First-principles data

* Sn₃Pd₁₂Mn [P4/mmm, no. 123]: DFT (r2SCAN) unit cell volume (16 atoms) 252.0 Å³
* Fe₃Li₅O₈ [C2/m, no. 12]: r2SCAN+U unit cell volume 277.4 Å³, number of atoms in the cell 32
* TiRu2NiAl2 [Cmmm]: hybrid DFT (HSE06) unit cell volume (Z = 2) 156.8 Å³
* MoWSi₄ [Cmmm, no. 65]: MACE-MPA-0 (machine-learned potential) unit cell volume 162.4 Å³, number of atoms in the cell 12